We ran rev-vdW-DF2 on Al3As3Si3SeS2 [P31m] and found that its volume of the conventional unit cell is 279.1 Å³ and its number of atoms in the cell is 12.
When InGaAl2N4 [#156] is calculated with PET-MAD-S 1.6 (machine-learned potential), the unit cell volume is 94.99 Å³, the number of atoms in the cell is 8 and the volume per atom is 11.87 Å³.
We ran PBE+D3(BJ) on TaHf2NbGe4 [#47] and found that its conventional cell volume is 138.6 Å³ and its number of formula units Z is 1.
We ran r²SCAN+rVV10 on Ca3Bi2O [#63] and found that its cell volume V is 631.7 Å³ and its number of atoms in the cell is 24.
We ran r2SCAN on Ag3InGeO5 [P2/c] and found that its cell volume V is 540.0 Å³ and its number of formula units Z is 4.
When GeSi2S6 [#21] is calculated with PBE, the unit cell volume is 505.3 Å³ and the number of atoms in the cell is 18.
When SiGe3S4Se4 [#44] is calculated with r²SCAN+D3(BJ), the unit cell volume is 615.5 Å³, the number of formula units Z is 2 and the volume per atom is 25.64 Å³.
We ran PBEsol on diopside (CaMgSi2O6) [C2/c] and found that its conventional cell volume (40 atoms) is 440.0 Å³.